{"formula": "Zn2MnV3O8", "sg": "C2/m", "xc": "r2SCAN+U", "total spin moment [μB/formula unit]": 6.00}
{"formula": "Sc4Ta3C7", "sg": "R-3m", "xc": "DFT (r2SCAN)", "net moment [μB/formula unit]": 0.00}